Computed values

r2SCAN+rVV10 run on ordered Mg0.25Zn0.75Sb (Pc, no. 7) finished: density = 5.87 g/cm³, energy above competing phases = 24 meV/atom, cohesive energy = 2.38 eV/atom
DFT-r2SCAN run on discandium trisulfide (C2/m, no. 12) finished: density = 2.87 g/cm³, energy above competing phases = 32 meV/atom, cohesive energy = 5.55 eV/atom [measured: Sc2S3 (Fddd): density 2.89 g/cm³ (pycnometer), cohesive energy 5.71 eV per atom (heats of formation)]
r2SCAN+U run on BaPrCuFeO5 (P4mm, no. 99) finished: density = 6.55 g/cm³, energy above competing phases = -7 meV/atom
r2SCAN+rVV10 run on amorphous Zn60Mg21Ga11In8 oxide (remark: a learned potential made the glass) finished: density = 5.084 g/cm³, Young's modulus = 102.331 GPa, mean coordination of the cations = 4.329, mean bond length = 1.990 Å, formation energy = -1.884 eV/atom
DFT-r2SCAN run on TaRhCu2 (I-4m2, no. 119) (remark: elastically unstable) finished: density = 12.6 g/cm³
DFT-r2SCAN run on Nb3Sb (Pm-3n) finished: density = 9.03 g/cm³, energy above competing phases = -140 meV/atom, cohesive energy = 5.82 eV/atom, states at Fermi level = 0.33 per eV per atom [measured: density 9.126 g/cm³ (β-W)]
DFT-r2SCAN run on CaMgGe2O6 (C2/c, no. 15) finished: density = 4.28 g/cm³, energy above competing phases = -18 meV/atom, cohesive energy = 5.32 eV/atom
r2SCAN+rVV10 run on In2SnTe (I-42d) finished: density = 5.49 g/cm³, energy above competing phases = 19 meV/atom, cohesive energy = 2.99 eV/atom
DFT-r2SCAN run on Nb2Fe (I41/amd, no. 141) finished: density = 8.26 g/cm³, energy above competing phases = 179 meV/atom, cohesive energy = 5.68 eV/atom, states at Fermi level = 0.98 per eV per atom
DFT-r2SCAN run on ordered Cs0.6Li0.4Cl (Imm2, no. 44) finished: density = 3.327 g/cm³, mean distance to the nearest neighbour = 2.829 Å, lattice constant a = 4.180 Å, lattice constant b = 23.99 Å, lattice constant c = 5.872 Å, mean distance from the Cl site to its first shell of neighbours = 3.306 Å
r2SCAN+rVV10 run on NbTe5 (Cmcm, no. 63) finished: density = 6.27 g/cm³
DFT-r2SCAN run on Mn5Co6Si (Immm, no. 71) finished: density = 8.06 g/cm³, energy above competing phases = 49 meV/atom, cohesive energy = 4.34 eV/atom, states at Fermi level = 0.49 per eV per atom
DFT-r2SCAN run on HfNb2O5 (P-1) finished: density = 6.52 g/cm³, energy above competing phases = 140 meV/atom, cohesive energy = 7.08 eV/atom
DFT-r2SCAN run on ScAuSi (P63/mmc, no. 194) finished: density = 8.18 g/cm³, cohesive energy = 4.78 eV/atom, states at Fermi level = 0.376 per eV per atom
r2SCAN+rVV10 run on MgCdSn2As4 (I-4, no. 82) finished: density = 5.06 g/cm³, energy above competing phases = 0 meV/atom, cohesive energy = 3.08 eV/atom
r2SCAN+rVV10 run on Pb2Hf2Ge11O30 (C2/m, no. 12) finished: density = 7.44 g/cm³, energy above competing phases = 37 meV/atom, cohesive energy = 5.35 eV/atom
DFT-r2SCAN run on Fe8Ga (I4/mmm, no. 139) finished: density = 7.96 g/cm³
r2SCAN+U+rVV10 run on MnSnVO6 (P21, no. 4) finished: density = 5.52 g/cm³, energy above competing phases = 26 meV/atom
DFT-r2SCAN run on NiPt3 (P-3m1, no. 164) finished: density = 18.49 g/cm³, energy above competing phases = 9 meV/atom, cohesive energy = 5.52 eV/atom, states at Fermi level = 0.63 per eV per atom
r2SCAN+rVV10 run on amorphous (B2O3)0.44(Al2O3)0.266(P2O5)0.128(SiO2)0.165 (remark: a learned potential made the glass) finished: density = 2.213 g/cm³, Young's modulus = 50.576 GPa, mean coordination of the cations = 3.598, mean bond length = 1.553 Å, formation energy = -2.720 eV/atom
r2SCAN+rVV10 run on amorphous (SiO2)0.5(GeO2)0.33(MgO)0.17 (remark: a learned potential made the glass) finished: density = 3.005 g/cm³, Young's modulus = 69.184 GPa, mean coordination of the cations = 4.229, mean bond length = 1.748 Å, formation energy = -2.511 eV/atom
DFT-r2SCAN run on LaGa2H2 (P-3m1, no. 164) finished: density = 6.40 g/cm³, energy above competing phases = -14 meV/atom, cohesive energy = 3.43 eV/atom, states at Fermi level = 0.16 per eV per atom
DFT-r2SCAN run on Ca4ZnO5 (R-3m, no. 166) finished: density = 3.96 g/cm³, energy above competing phases = 52 meV/atom, cohesive energy = 5.24 eV/atom
DFT-r2SCAN run on Ba5GeN2 (Pmmn), no spin finished: density = 4.96 g/cm³, cohesive energy = 3.53 eV/atom